First-principles data

compound; symmetry; functional; result
In13Ag9Sr4; P-6m2, #187; r²SCAN; "energy above hull 21 meV/atom; cohesive energy 2.78 eV/atom; states at Fermi level 0.42 per eV per atom; unenhanced Sommerfeld coefficient 25.7 mJ/(mol K²); density 7.30 g/cm³"
Cu3MgY4; Pmmm, #47; r²SCAN; "energy above hull 60 meV/atom; cohesive energy 3.88 eV/atom; states at Fermi level 0.63 per eV per atom; unenhanced Sommerfeld coefficient 11.84 mJ/(mol K²); density 5.32 g/cm³"
SnMgLa14; P4/mmm, #123; r²SCAN; "energy above hull 20 meV/atom; cohesive energy 3.89 eV/atom; states at Fermi level 1.03 per eV per atom; unenhanced Sommerfeld coefficient 38.9 mJ/(mol K²); density 6.13 g/cm³; formation energy with spin-orbit coupling -0.138 eV/atom"
Zr4TaZn3; P4/mmm; r²SCAN; "energy above hull 51 meV/atom; cohesive energy 4.58 eV/atom; states at Fermi level 0.68 per eV per atom; unenhanced Sommerfeld coefficient 12.88 mJ/(mol K²); density 8.09 g/cm³; formation energy with spin-orbit coupling -0.193 eV/atom"
Ti4GeC3; P63/mmc; r²SCAN; "energy above hull 0.0 meV/atom; cohesive energy 6.64 eV/atom; states at Fermi level 0.30 per eV per atom; unenhanced Sommerfeld coefficient 5.76 mJ/(mol K²); density 5.31 g/cm³"
Ca3Mg7Ag4; C2/m; r²SCAN; "energy above hull 18 meV/atom; cohesive energy 2.32 eV/atom; states at Fermi level 0.47 per eV per atom; unenhanced Sommerfeld coefficient 15.7 mJ/(mol K²); density 3.60 g/cm³"
Zr2NiAs; Amm2; r²SCAN; "energy above hull 28 meV/atom; cohesive energy 5.63 eV/atom; states at Fermi level 0.72 per eV per atom; unenhanced Sommerfeld coefficient 6.80 mJ/(mol K²); density 7.45 g/cm³"
Zr3Ti; Pmmn; r²SCAN; "energy above hull 44 meV/atom; cohesive energy 5.39 eV/atom; states at Fermi level 0.86 per eV per atom; unenhanced Sommerfeld coefficient 8.08 mJ/(mol K²); density 6.09 g/cm³"
GaSc4S2; Cmcm, #63; r²SCAN; "energy above hull 3 meV/atom; cohesive energy 5.00 eV/atom; states at Fermi level 0.63 per eV per atom; unenhanced Sommerfeld coefficient 10.43 mJ/(mol K²); density 3.80 g/cm³"
ZrCe2Li3S6; C2/m, #12; r²SCAN; "energy above hull 68 meV/atom; cohesive energy 4.92 eV/atom; states at Fermi level 0.40 per eV per atom; unenhanced Sommerfeld coefficient 11.3 mJ/(mol K²); density 3.86 g/cm³"
Ni5Zn4; I4/mmm; r²SCAN; "energy above hull 72 meV/atom; cohesive energy 3.39 eV/atom; states at Fermi level 0.56 per eV per atom; unenhanced Sommerfeld coefficient 11.97 mJ/(mol K²); density 8.82 g/cm³"
AgBa2Ge3; Fmmm, #69; r²SCAN; "energy above hull 0.0 meV/atom; cohesive energy 3.72 eV/atom; states at Fermi level 0.17 per eV per atom; unenhanced Sommerfeld coefficient 2.34 mJ/(mol K²); density 5.91 g/cm³"
Mn2NbB4; Immm, #71; r²SCAN; "energy above hull 0.0 meV/atom; cohesive energy 5.98 eV/atom; states at Fermi level 0.25 per eV per atom; unenhanced Sommerfeld coefficient 4.20 mJ/(mol K²); density 6.58 g/cm³"
ZnRh6Y5; Immm, #71; r²SCAN; "energy above hull 32 meV/atom; cohesive energy 5.35 eV/atom; states at Fermi level 0.27 per eV per atom; unenhanced Sommerfeld coefficient 7.6 mJ/(mol K²); density 8.31 g/cm³"
Ni6ScP4; P-6m2, #187; r²SCAN; "energy above hull 57 meV/atom; cohesive energy 4.85 eV/atom; states at Fermi level 0.38 per eV per atom; unenhanced Sommerfeld coefficient 9.9 mJ/(mol K²); density 6.66 g/cm³"
Sc6BiSe2S3; C2/m, #12; r²SCAN; "energy above hull 77 meV/atom; cohesive energy 5.13 eV/atom; states at Fermi level 0.42 per eV per atom; unenhanced Sommerfeld coefficient 11.9 mJ/(mol K²); density 5.07 g/cm³; formation energy with spin-orbit coupling -1.761 eV/atom"
Ga2CuRh4Mn; P4/mmm, #123; r²SCAN; "energy above hull 0.0 meV/atom; cohesive energy 4.87 eV/atom; states at Fermi level 0.55 per eV per atom; unenhanced Sommerfeld coefficient 10.40 mJ/(mol K²); density 10.42 g/cm³"
LaY2MgN; P4/mmm; r²SCAN; "energy above hull 73 meV/atom; cohesive energy 4.50 eV/atom; states at Fermi level 0.74 per eV per atom; unenhanced Sommerfeld coefficient 8.75 mJ/(mol K²); density 4.76 g/cm³"
Al4RhRu3; P4/mmm, #123; r²SCAN; "energy above hull 9 meV/atom; cohesive energy 5.68 eV/atom; states at Fermi level 0.64 per eV per atom; unenhanced Sommerfeld coefficient 12.08 mJ/(mol K²); density 8.06 g/cm³"
Fe7CoN2; Fm-3m; r²SCAN; "energy above hull 74 meV/atom; cohesive energy 4.74 eV/atom; states at Fermi level 0.69 per eV per atom; unenhanced Sommerfeld coefficient 16.3 mJ/(mol K²); density 7.33 g/cm³"
Pd4Au5Ga; C2/m; r²SCAN; "energy above hull 30 meV/atom; cohesive energy 3.87 eV/atom; states at Fermi level 0.28 per eV per atom; unenhanced Sommerfeld coefficient 6.5 mJ/(mol K²); density 15.18 g/cm³; formation energy with spin-orbit coupling -0.237 eV/atom"
GaSc2Si; Amm2, #38; r²SCAN; "energy above hull 0.0 meV/atom; cohesive energy 4.68 eV/atom; states at Fermi level 0.61 per eV per atom; unenhanced Sommerfeld coefficient 5.76 mJ/(mol K²); density 4.10 g/cm³"
Co12P7; P-6; r²SCAN; "energy above hull 71 meV/atom; cohesive energy 4.63 eV/atom; states at Fermi level 0.41 per eV per atom; unenhanced Sommerfeld coefficient 18.2 mJ/(mol K²); density 7.64 g/cm³"
Mg5In2Ga; I4/mmm; r²SCAN; "energy above hull 47 meV/atom; cohesive energy 2.12 eV/atom; states at Fermi level 0.33 per eV per atom; unenhanced Sommerfeld coefficient 6.24 mJ/(mol K²); density 4.07 g/cm³"
Hf2PdPt3; P4mm; r²SCAN; "energy above hull 70 meV/atom; cohesive energy 6.70 eV/atom; states at Fermi level 0.55 per eV per atom; unenhanced Sommerfeld coefficient 7.80 mJ/(mol K²); density 16.98 g/cm³; formation energy with spin-orbit coupling -1.029 eV/atom"
PdVTi4; C2/m, #12; r²SCAN; "energy above hull 0.0 meV/atom; cohesive energy 4.82 eV/atom; states at Fermi level 0.64 per eV per atom; unenhanced Sommerfeld coefficient 9.00 mJ/(mol K²); density 5.98 g/cm³"
Bi2Y2Ca; P4/mbm, #127; r²SCAN+rVV10; "energy above hull 74 meV/atom; cohesive energy 4.12 eV/atom; states at Fermi level 0.27 per eV per atom; unenhanced Sommerfeld coefficient 3.20 mJ/(mol K²); density 7.01 g/cm³; formation energy with spin-orbit coupling -0.893 eV/atom"
Pd14CrTi; P4/mmm, #123; r²SCAN; "energy above hull 17 meV/atom; cohesive energy 4.32 eV/atom; states at Fermi level 1.12 per eV per atom; unenhanced Sommerfeld coefficient 42.2 mJ/(mol K²); density 11.12 g/cm³"
ScPrSi; I4/mmm, #139; r²SCAN; "energy above hull 0.0 meV/atom; states at Fermi level 0.51 per eV per atom; unenhanced Sommerfeld coefficient 3.60 mJ/(mol K²); density 4.75 g/cm³; net moment without 4f moments 1 μB per formula unit"
Cu2Sr3Ge4; C2/m, #12; r²SCAN; "energy above hull 1 meV/atom; cohesive energy 3.76 eV/atom; states at Fermi level 0.40 per eV per atom; unenhanced Sommerfeld coefficient 8.55 mJ/(mol K²); density 5.29 g/cm³"
Ru2SmSi2; I4/mmm, #139; r²SCAN; "energy above hull 0.0 meV/atom; states at Fermi level 0.42 per eV per atom; unenhanced Sommerfeld coefficient 4.95 mJ/(mol K²); density 8.01 g/cm³"
Ag2Mg2F7; Fd-3m; r²SCAN; "energy above hull 15 meV/atom; cohesive energy 4.05 eV/atom; states at Fermi level 0.22 per eV per atom; unenhanced Sommerfeld coefficient 5.7 mJ/(mol K²); density 4.88 g/cm³"